{"compound": "Tl₂PdAs₄Se₈(1 0 0)", "space_group": "C2/c", "method": "r2SCAN+rVV10", "E_surf [J/m2]": 0.20}
{"compound": "MoO₃ (molybdenum trioxide)", "space_group": "Pna2₁", "system": "temperature: 300 K", "method": "r2SCAN", "a-axis lattice thermal conductivity of a single 100 nm grain [W/m-K]": 3.6, "b-axis κph within one 100 nm crystallite [W/m-K]": 3.1, "single-grain lattice thermal conductivity κl (c axis, 100 nm grain) [W/m-K]": 6.3}
{"compound": "Cs₂CuScI₆", "space_group": "Fm-3m", "method": "r2SCAN+rVV10 shifted to the HSE06 gap", "direct absorption edge (α = 10 μm⁻¹) [eV]": 3.05, "absorption coefficient at 589 nm from direct transitions [per μm]": 0.00, "ideal solar conversion efficiency of a 0.5 micron thick PV cell without phonon-assisted absorption [%]": 4.3}
{"compound": "ScMn6Al6", "space_group": "Imm2", "method": "r2SCAN", "magnetization M [μ_B/atom]": 0.00}
{"compound": "MnRhPdGa", "space_group": "I-4m2", "method": "r2SCAN", "d(log moment)/d(log volume)": 0.40, "modulus of hydrostatic compression [GPa]": 177}
{"compound": "SrCaMgSbP", "space_group": "Cmc2₁", "method": "r2SCAN+rVV10", "vibrational Helmholtz energy A_vib at 50 K [meV/atom]": 31, "vibrational Helmholtz energy A_vib at 100 K [meV/atom]": 27, "vibrational Helmholtz energy A_vib at 200 K [meV/atom]": 7, "vibrational Helmholtz energy A_vib at 298 K [meV/atom]": -23, "vibrational Helmholtz energy A_vib at 600 K [meV/atom]": -158, "vibrational Helmholtz energy A_vib at 1000 K [meV/atom]": -397}
{"compound": "CuSbAs2", "space_group": "I-42d", "method": "MACE-MPA-0 (machine-learned potential)", "arithmetic mean of the Voigt and Reuss shear moduli [GPa]": 17.10, "aggregate Young's modulus Y (VRH) [GPa]": 47.01, "elastic stiffness c11 [GPa]": 75.94, "elastic stiffness c12 [GPa]": 54.86, "elastic stiffness c13 [GPa]": 54.98, "elastic stiffness c33 [GPa]": 81.45}
{"compound": "La₃Rh₉Sn₃Si₂", "space_group": "P-62m", "method": "r2SCAN", "real part of the relative permittivity at 633 nm": 0.83, "imaginary part of the dielectric function at 633 nm": 19}
{"compound": "LaY₃S₆", "space_group": "P2₁/m", "method": "r2SCAN", "formation energy relative to the convex hull [meV/atom]": 0.0, "cohesive energy (E_coh) [eV/atom]": 5.86, "mass per unit volume [g/cm³]": 4.12}
{"compound": "Ca₃Cu₂Zn₄", "space_group": "C2/m", "method": "r2SCAN", "remark": "metallic, and in good metals electrons carry most of the heat", "B/G ratio": 2.86, "longitudinal wave velocity [km s⁻¹]": 4.04, "vt [km s⁻¹]": 1.97, "average speed of sound [km s⁻¹]": 2.21, "TD [K]": 241, "minimum lattice thermal conductivity κ_min [W/m-K]": 0.59}
{"compound": "Hf₃Ti₃CoAs₂", "space_group": "P-62m", "method": "r2SCAN", "volume-normalized absorption cross section of a small nanosphere in water (400–700 nm) [μm²/μm³]": 13, "volume-normalized absorption cross section of a small nanosphere in water (700–1350 nm) [μm²/μm³]": 4.6}
{"compound": "Cs₂KIrO₆", "space_group": "Fm-3m", "method": "HSE06", "theoretical electronic band gap [eV]": 1.50}
{"compound": "BaPd₄Pt", "space_group": "Cmmm", "method": "r2SCAN", "mean Bader charge on barium atoms [e]": 1.32, "mean Bader charge on palladium atoms [e]": -0.21, "mean Bader charge on platinum atoms [e]": -0.50}
{"compound": "RbSeO₂F", "space_group": "P2₁/m", "method": "r2SCAN", "mean Rb-site bond distance (CN = 7) [Å]": 2.970}
{"compound": "Ti₅Re₂₄", "space_group": "I-43m", "method": "r2SCAN", "DOS at the Fermi level (SOC included) [per eV per atom]": 0.84}
{"compound": "LiCoFeO₄", "space_group": "Imma", "method": "r2SCAN+U", "effective mass of electrons along the crystallographic b axis [mₑ]": 0.97, "electron effective mass me* along the a direction [mₑ]": 1.5, "c-axis electron effective mass [mₑ]": 2.0}